| Formula | Symmetry | Case | lab value | Method | Result |
|---|---|---|---|---|---|
| FeRbF6 | R-3m, no. 166 | spins 120° spiral | - | PBEsol | net magnetization 0.00 μ_B/atom |
| Ce3NaS6 | Cmc2_1, no. 36 | - | - | r2SCAN | heat of formation -2.04 eV/atom |
| SrSb2O6 | P63/mcm | - | - | r2SCAN shifted to the HSE06 gap | n(E ⊥ c) at 589 nm 1.82; RI at 589 nm (along c) 1.77 |
| SrSeO3 | P2_1/m, no. 11 | - | SrSeO3 (phase not stated): formation enthalpy = -250.4 kcal/mol (298 K) | MACE-MPA-0 (machine-learned potential) | heat of formation -2.06 eV/atom |
| Ga3Cu2Zr | Cmmm, no. 65 | - | - | r2SCAN | partial DOS of Zr 4d states at E_F per eV and Zr atom 0.74; partial DOS of Cu 3d states at E_F per eV and Cu atom 0.12; partial DOS of Ga 4s states at E_F per eV and Ga atom 0.036; partial DOS of Ga 4p states at E_F per eV and Ga atom 0.23 |
| V2Ru2Ga | Cmcm | (010) surface, 10.6 Å film | - | HSE06 | density of states within about 0.2 eV of the Fermi energy 0.595 states/eV per atom |
| MnV8 | I4/mmm, no. 139 | - | - | r2SCAN | plasma energy ħω_p 5.74 eV; √⟨v_F²⟩ 3.50 ×10⁵ m/s; λ × ρ_0 5.74 ×10⁻¹⁶ Ω m²; ω_p,min 5.16 eV; maximum plasma frequency 6.75 eV; electrical resistivity times electron mean free path (ρ·λ) for transport along the best axis 3.91 ×10⁻¹⁶ Ω m² |
| Tl2RbBr4 | P2/m, no. 10 | - | - | r2SCAN+rVV10 | distance to the convex hull 121 meV/atom; atomisation energy per atom 2.69 eV/atom; density 4.59 g/cm^3; ΔH_f (incl. SOC) -1.007 eV/atom |